## hafnium zirconium oxide HfZrO4 in Pc, nearest-neighbor Ti(Hf)–Mg(Hf) pair, an ordered alloy
HSE results
remark: the host may rearrange around Mg_Hf–Ti_Hf(+2); shallow levels aren't counted
highest stable charge: 2 e